Computed values

ScNbN₂Br₂ [P6̄m2] by DFT-PBEsol → unit-cell volume 107.0 Å³, number of atoms in the cell 6
Cs₄Na₂Li₂TeSe₃ [Fmm2] by PET-OMat-S+D3(BJ) (machine-learned potential) → unit-cell volume (48 atoms) 1544 Å³
BaMg₂Au₂ [I4/mmm] by PET-OMAD-S (machine-learned potential) → unit-cell volume (10 atoms) 244.7 Å³
tungsten digermanide (WGe₂) [Fddd] by DFT-r2SCAN → unit-cell volume (Z = 8) 362.8 Å³